Computed values

| formula | space group | case | functional | remark | result |
|---|---|---|---|---|---|
| Ti3C2As | P63/mmc | (0001) surface | r²SCAN | - | γ_surf 1.50 J m⁻² |
| Au6AgPd | Cmmm | - | PBEsol | - | lowest optical phonon frequency at Γ (imaginary shown as negative) 61.83 cm⁻¹ |
| MgTiN2(10-10) surface | R-3m | 4.3-Å-thick slab | r2SCAN+D3(BJ) | - | work function Φ 3.94 eV |
| HgZn4Te3S2 | P1 | - | PBEsol | - | electron band mass 0.09 mₑ |
| B-Ta2O5 | - | -1% isotropic strain within the (100) plane | BEEF-vdW | - | electron band mass 2.33 mₑ |
| Au5Se | P-62m | - | MACE-MPA-0 (machine-learned potential) | - | C44 10.17 GPa; Hill-averaged Poisson ratio 0.462; longitudinal sound velocity v_l (polycrystalline) 2.865 km/s; aggregate shear-wave velocity V_S 0.762 km/s; Debye temperature (elastic) 97.49 K |
| Al3PAs2 | I-4m2 | - | GFN1-xTB (tight binding) | - | lowest optical phonon frequency at Γ (imaginary shown as negative) 62.21 cm⁻¹ |
| inverse spinel Mg2SnO4 | Imma | - | r²SCAN | - | one-dimensional r.m.s. amplitude of vibration of magnesium atoms at 298 K 0.071 Å; one-dimensional r.m.s. amplitude of vibration of tin atoms at 298 K 0.058 Å; one-dimensional r.m.s. amplitude of vibration of oxygen atoms at 298 K 0.070 Å |
| HfZrSn2Se8 | P-1 | - | PET-OMat-S (machine-learned potential) | doubtful: it includes the strain energy of another functional's geometry | E_form -0.79 eV per atom |
| LaYRh4Si4 | P4/mmm | - | r²SCAN | - | rhodium electric field gradient (V_zz) -2.46 ×10²¹ V/m²; asymmetry parameter of the electric field gradient at Rh 0.02 |
| MoRh2Pt2 | C2/m | - | r²SCAN | - | N(E_F) 1.08 per eV per atom |
| VMoSe2S2 | P-6m2 | - | r2SCAN+rVV10 | - | elastic tensor component C11 174 GPa; elastic tensor component C12 37.8 GPa; elastic tensor component C13 14.6 GPa; elastic tensor component C33 44.9 GPa; elastic tensor component C44 13.0 GPa |
| Mn2Co2Ni2InAl | P-4m2 | - | r2SCAN+SOC | - | m_L(Co) with spins along the c direction 0.039 μ_B; m_L(Ni) with spins along the c direction 0.024 μ_B; Co orbital moment for magnetization along the a axis 0.039 μ_B; Ni orbital moment for magnetization along the a axis 0.024 μ_B |
| Y2W2O7 | C2/m | - | r2SCAN+U | - | atomic volume 12.4 Å³ per atom |
| C14H12N2O4 | P-1 | - | r2SCAN+rVV10 | - | calculated bandgap energy 3.11 eV |
| CrZnAl2 | I-4m2 | - | r²SCAN | - | unscreened free-electron (Drude) plasma energy 4.89 eV; minimum unscreened plasma energy over polarizations 3.29 eV; position of the lowest plasmon resonance 16.17 eV; total solar absorptance of an opaque surface 40 %; daylight transmittance of a 10 nm film 21 %; bandwidth of hyperbolic dispersion 0.00 eV |